DFT results

TiHf₂B₆ in R3̄m by GGA-PBEsol -> crystal density 9.287 g/cm3, average nearest-neighbor distance 1.997 Å, unit-cell parameter a 5.358 Å, lattice parameter c 10.13 Å, mean bond length at the Ti site for 12-fold coordination 2.455 Å, mean bond length at the Hf site for 12-fold coordination 2.460 Å
WTaCsO₆ in Cm by r²SCAN -> crystal density 6.78 g/cm3, ΔE vs. competing phases 136 meV/atom, cohesive energy Ec 6.33 eV/atom
Co₁₇Sc₂ in R3̄m by GGA-PBE -> crystal density 7.82 g/cm3, ΔE vs. competing phases 23 meV/atom, cohesive energy Ec 5.02 eV/atom, density of states at the Fermi energy 1.08 per eV per atom
Chevrel-phase Mo₆BaS₈ by r²SCAN -> crystal density 5.34 g/cm3, ΔE vs. competing phases -7 meV/atom, cohesive energy Ec 5.03 eV/atom, density of states at the Fermi energy 0.22 per eV per atom